Simulation summary

Crystal; Symmetry; Method; Result
ordered Pb2Zn0.5Cd0.5SnTe4; I4/mmm; PET-OMat-S (machine-learned potential); "volume of the unit cell 1062 Å³; number of atoms in the cell 32"
Mg3O2Se; P-3m1; GGA-PBE; "volume of the unit cell 78.33 Å³; number of formula units Z 1"